{"compound": "FTeY", "space_group": "#194", "method": "SevenNet-0 (machine-learned potential)", "volume of the conventional unit cell (Z = 4) [Å³]": 298.3, "volume per atom [Å³]": 24.86}
{"compound": "Zr2Ni4AlSi3", "space_group": "P-4m2", "method": "DFT-r2SCAN", "volume of the conventional unit cell [Å³]": 137.7, "number of formula units Z": 1}
{"compound": "Ag6AlGaSr4", "space_group": "#42", "method": "DFT-HSE06", "volume of the conventional unit cell [Å³]": 1300, "number of formula units Z": 4}
{"compound": "Ir13Mn3", "space_group": "#38", "method": "DFT-PBEsol", "remark": "not the ground state", "volume of the conventional unit cell (32 atoms) [Å³]": 435.5}
{"compound": "CuMoZr2", "space_group": "#225", "method": "r2SCAN+rVV10+SOC", "volume of the conventional unit cell (Z = 4) [Å³]": 284.1, "volume per atom [Å³]": 17.76}
{"compound": "Cd5HgS2Te4", "space_group": "#156", "method": "DFT-r2SCAN", "volume of the conventional unit cell [Å³]": 380.5, "number of formula units Z": 1}
{"compound": "PbSn2HgS4", "space_group": "Cmmm", "method": "DFT-PBEsol", "volume of the conventional unit cell (16 atoms) [Å³]": 372.1, "volume per atom [Å³]": 23.26}
{"compound": "Ru2Ge3", "space_group": "Pbcn", "method": "DFT-r2SCAN", "volume of the conventional unit cell [Å³]": 607.2, "number of formula units Z": 8}
{"compound": "AsAuBa2", "space_group": "#225", "method": "DFT-r2SCAN", "volume of the conventional unit cell (Z = 4) [Å³]": 508.6}
{"compound": "Dy5Se7", "space_group": "#12", "method": "DFT-r2SCAN", "volume of the conventional unit cell (Z = 2) [Å³]": 618.5, "volume per atom [Å³]": 25.77}
{"compound": "Rh3Sc", "space_group": "#221", "method": "PBE0", "volume of the conventional unit cell [Å³]": 58.56, "number of atoms in the cell": 4, "volume per atom [Å³]": 14.64}
{"compound": "GeO2Sn", "space_group": "#99", "method": "r2SCAN+rVV10", "volume of the conventional unit cell [Å³]": 61.29, "number of formula units Z": 1}